When Ta<sub>2</sub>CN in Cm is calculated with MACE-MPA-0 (machine-learned potential), the volume of the unit cell is 360.1 Å³ and the number of atoms in the cell is 32.
We ran r²SCAN+rVV10 on Pt<sub>21</sub>As<sub>8</sub> in Fm-3m and found that its unit cell volume (Z = 4) is 1858 Å³.
When TiCu<sub>3</sub>In<sub>4</sub> in P4/mmm is calculated with HSE06, the unit cell volume is 141.5 Å³, the number of formula units Z is 1 and the volume per atom is 17.69 Å³.
When TaSi2 in Cmcm is calculated with PBEsol, the unit cell volume (Z = 4) is 176.9 Å³ and the volume per atom is 14.74 Å³.
When Ga<sub>3</sub>InAsSb<sub>2</sub>P in Pm is calculated with r²SCAN+SOC, the volume of the conventional unit cell is 210.9 Å³, the number of formula units Z is 1 and the volume per atom is 26.37 Å³.
When LaInSe<sub>3</sub> in Cmcm is calculated with r²SCAN+rVV10, the cell volume (Z = 4) is 515.6 Å³ and the volume per atom is 25.78 Å³.
When BiMg<sub>2</sub>GaTe<sub>2</sub> in P6<sub>3</sub>/mmc is calculated with optB86b-vdW, the volume of the conventional unit cell (12 atoms) is 388.9 Å³.
When KLiO in F-43m is calculated with HISS, the cell volume (12 atoms) is 191.2 Å³.
We ran r²SCAN on Ga13Ge2 in R-3m and found that its volume of the conventional unit cell (hexagonal axes, Z = 3) is 1048 Å³.
We ran PET-OMat-S (machine-learned potential) on CoCrO3 in R32 and found that its unit cell volume (hexagonal axes) is 282.8 Å³ and its number of formula units Z is 6.
We ran LAK on ordered Sn<sub>0.5</sub>Si<sub>0.5</sub> in Pmma and found that its unit cell volume (4 atoms) is 112.4 Å³.
When Al5As4P in I-4 is calculated with r²SCAN+rVV10, the unit cell volume (20 atoms) is 444.6 Å³.
We ran r²SCAN on Ca2CdZn3Te6 in P3m1 and found that its volume of the conventional unit cell is 410.0 Å³, its number of atoms in the cell is 12 and its volume per atom is 34.17 Å³.
We ran r²SCAN on ScCuRhSi<sub>2</sub> in F222 and found that its conventional cell volume is 298.8 Å³ and its number of atoms in the cell is 20.
We ran LDA on ordered BiI<sub>1.5</sub>Cl<sub>1.5</sub> in Fdd2 and found that its unit cell volume (64 atoms) is 2268 Å³.
When Ga<sub>6</sub>AlN<sub>7</sub> in R3m is calculated with PBEsol, the unit-cell volume (hexagonal axes, Z = 3) is 472.4 Å³.